According to DFT-r2SCAN, Ni₉Ga₂Te [No. 123] has a volume of the unit cell (12 atoms) of 139.6 Å³. At the PET-MAD-S 1.6 (machine-learned potential) level, CdHg3Ge2Te8 [C2] shows a volume of the unit cell (28 atoms) of 989.7 Å³ and a volume per atom of 35.35 Å³. At the GAM level, CSn₃ [No. 156] shows a conventional cell volume (Z = 3) of 304.4 Å³. According to MACE-MPA-0 (machine-learned potential), TiSiC2 [P3m1] has a cell volume V (Z = 1) of 46.80 Å³ and a volume per atom of 11.70 Å³. According to DFT-r2SCAN, Ru₆ZnSi [No. 123] has a unit cell volume of 106.7 Å³, a number of formula units Z of 1 and a volume per atom of 13.33 Å³. According to MACE-MPA-0 (machine-learned potential), PbZnAsI [Pmm2] has a cell volume (Z = 1) of 142.1 Å³ and a volume per atom of 35.53 Å³. According to AM05+U, Pb₄ZnS₂Se₃ [No. 166] has a conventional cell volume (hexagonal axes, Z = 3) of 754.7 Å³ and a volume per atom of 25.16 Å³. According to LAK, MgTi₂Cr [No. 123] has a unit cell volume of 68.74 Å³, a number of formula units Z of 1 and a volume per atom of 17.19 Å³. At the DFT-PBE level, TiBiFe₂O₆ [No. 146] (remark: not the ground state) shows a volume of the conventional unit cell (hexagonal axes) of 359.7 Å³ and a number of formula units Z of 3. According to SCAN+rVV10, B1 PbS has a unit-cell volume of 208.7 Å³ and a number of atoms in the cell of 8. At the PET-OMAD-S (machine-learned potential) level, MgAgAl [No. 63] shows a volume of the unit cell (Z = 4) of 218.9 Å³. At the rVV10 level, eitelite Na₂Mg(CO₃)₂ shows a cell volume (hexagonal axes) of 348.8 Å³ and a number of atoms in the cell of 33. According to DFT-r2SCAN, ZrTiGe2O8 [I-4] has a cell volume of 239.3 Å³ and a number of formula units Z of 2. According to DFT-PBEsol, Nb₅W₄Co [No. 123] (remark: not the ground state; doubtful) has a unit cell volume (10 atoms) of 160.0 Å³. According to HISS, Pt₂Ti₃Si₄ [No. 156] has a volume of the conventional unit cell of 146.2 Å³ and a number of atoms in the cell of 9. At the DFT-PBEsol level, Sr₂V₃O₈ [No. 12] shows a volume of the unit cell (26 atoms) of 330.6 Å³ and a volume per atom of 12.72 Å³. According to DFT (LDA), MgHg₂S₃ [No. 9] has a conventional cell volume of 572.6 Å³ and a number of atoms in the cell of 24. According to r2SCAN+rVV10, BaPdCl₅ [No. 71] has a cell volume V of 360.9 Å³, a number of atoms in the cell of 14 and a volume per atom of 25.78 Å³. At the DFT-r2SCAN level, Sr₂HgGe [No. 225] shows a unit cell volume of 475.3 Å³ and a number of atoms in the cell of 16. At the DFT-r2SCAN level, Zr₃Nb₃O [No. 227] shows a unit-cell volume (112 atoms) of 1998 Å³ and a volume per atom of 17.84 Å³. According to DFT (LDA), BiAlO₃ [No. 148] (remark: doubtful: it relaxed to a cell whose proportions differ from the given one's by over 8%) has a unit cell volume (hexagonal axes) of 402.7 Å³ and a number of atoms in the cell of 30. According to DFT-PBE, Sr₂Zr₂Se₃Te₃ [No. 38] has a volume of the conventional unit cell of 651.0 Å³ and a number of atoms in the cell of 20. At the DFT-PBEsol level, MgAgAs-type LuNiSb shows a volume of the unit cell (Z = 4) of 235.4 Å³. At the r2SCAN+rVV10 level, Y₂Mn₂Te₅ [No. 12] shows a unit cell volume (Z = 4) of 1073 Å³.